First-principles data

Q: What does r2SCAN give for monoclinic Sc₃Ni₄Ga₂ [No. 12]?
A: The electric field gradient Vzz at Ga is 11.5 ×10²¹ V/m², the η of the EFG at Ga is 0.19, the unsigned quadrupole coupling constant (QCC) of Ga is 47.4 MHz and the maximum gallium nuclear quadrupole resonance (NQR) frequency is 23.9 MHz.

Task: estimate the revTPSS result for orthorhombic ZrTiAu [No. 74].
Answer: DOS within ~0.2 eV of EF 1.333 states/eV per atom

Q: What does r2SCAN+rVV10 give for P-3m1 SrZn2As2(10-11) on Fm-3m NaBr(100)?
A: The work of separation per unit area is 0.467 J m⁻², the shortest interatomic distance across the interface is 3.02 Å and the interfacial dipole is 0.472 eV.

Task: estimate the r2SCAN result for trigonal Pt₂ScO₆ [No. 162].
Answer: average partial charge on platinum by Bader partitioning 1.76 e, average partial charge on scandium by Bader partitioning 2.17 e and average partial charge on oxygen by Bader partitioning -0.95 e

Q: What does r2SCAN+rVV10 give for rhombohedral La₂Ge₂Te [No. 166]?
A: The net magnetization is 0.00 μB/atom.

Q: What does HSE06 with spin–orbit coupling give for hole carriers in hexagonal Rb₃Sb?
A: The 300 K Seebeck coefficient when doped to 1e+18 carriers per cubic centimeter is 757 μV/K, the 300 K Seebeck coefficient when doped to 1e+19 carriers per cubic centimeter is 559 μV/K, the 300 K Seebeck coefficient when doped to 1e+20 carriers per cubic centimeter is 362 μV/K and the 300 K Seebeck coefficient when doped to 1e+21 carriers per cubic centimeter is 171 μV/K.

Task: estimate the r2SCAN with spin–orbit coupling result for n-type conduction in tetragonal MgNb₂O₆ [No. 136].
Answer: 900 K Seebeck coefficient when doped to 1e+18 carriers per cubic centimeter -768 μV/K, 900 K Seebeck coefficient when doped to 1e+19 carriers per cubic centimeter -569 μV/K, 900 K Seebeck coefficient when doped to 1e+20 carriers per cubic centimeter -371 μV/K and 900 K Seebeck coefficient when doped to 1e+21 carriers per cubic centimeter -173 μV/K

Q: What does r2SCAN+rVV10 give for tetragonal CdAs₂ [No. 92]?
A: The single-axis rms displacement u_rms (Cd, 0 K) is 0.046 Å and the single-axis rms displacement u_rms (As, 0 K) is 0.044 Å.

Task: estimate the r2SCAN+U result for triclinic Cr₂Ti₃Nb(PO₄)₆ [No. 1].
Answer: Pugh's ratio B/G 2.58, compressional wave velocity 7.70 km/s, transverse elastic wave velocity vt 3.89 km/s, average sound speed v_avg 4.36 km/s, T_Debye 557 K and minimum lattice thermal conductivity κ_min 1.6 W m-1 K-1

Q: What does r2SCAN give for tetragonal FePdAu [No. 107]?
A: The unscreened intraband plasma energy is 6.40 eV, the lowest principal unscreened plasma frequency is 6.24 eV, the Q_LSP (−ε′/ε″) at 633 nm is 0.44, the solar-weighted absorptance of an optically thick sample is 32 %, the luminous transmittance of a 10 nm thick film is 26 % and the energy width ΔE of the hyperbolic window is 0.00 eV.

Measurements on CaAl4O7 (C2/c) find a linear thermal expansion coefficient of 5 10⁻⁶/K (273 to 1123 K).
Q: What does r2SCAN give for grossite CaAl₄O₇?
A: The mean linear thermal expansion coefficient at 300 K within the full quasi-harmonic approximation (r2SCAN) is 2.5 10⁻⁶/K and the proportion of the positive part of the thermal expansion coefficient α at 300 K cancelled by phonons with Grüneisen parameter γ < 0, from the r2SCAN functional is 32 %.

Task: estimate the r2SCAN with HSE06 band edges result for the N_{O} defect in orthorhombic BaSr₂O₃ [No. 71] (4j site at (0.5, 0, 0.18)).
Answer: unpaired-spin count for q = +1 2, unpaired-spin count for q = 0 1 and unpaired-spin count for q = -1 0.00

Q: What does r2SCAN give for orthorhombic LaYPdCu [No. 38]?
A: The spectral reflectance R(λ) at 450 nm is 40 %, the spectral reflectance R(λ) at 550 nm is 50 %, the spectral reflectance R(λ) at 633 nm is 51 % and the spectral reflectance R(λ) at 650 nm is 51 %.

Q: What does PBEsol+DMFT give for VSn2 [I4/mcm]?
A: The largest persistent d-electron local moment in the paramagnet is 0.603 μB, the highest instantaneous on-site magnetic moment of the d electrons is 2.007 μB and the quasi-particle mass in units of the bare band mass is 1.542.

Task: estimate the r2SCAN+rVV10 result for Rb2BaSrCl6 [P21/c].
Answer: effective mass of holes along c* 3.5 m_e, hole effective mass along the b axis 17 m_e and effective hole mass parallel to a 20 m_e

Q: What does r2SCAN with HSE06 band edges give for the N_{O} defect in gahnite (ZnAl₂O₄) (growth conditions giving the lowest defect formation energy)?
A: The formation energy ΔEf with the Fermi level at the center of the bandgap is 2.34 eV.